Simulation summary

## KTl₂In₃F₁₂ (R3̄m)
r²SCAN results
field gradient Vzz (K): 2.04 ×10²¹ V/m²
field gradient's asymmetry (K): 0.00
quadrupole coupling size (K): 2.97 MHz
highest NQR line (K): 1.48 MHz
field gradient Vzz (Tl): -11.1 ×10²¹ V/m²
field gradient's asymmetry (Tl): 0.00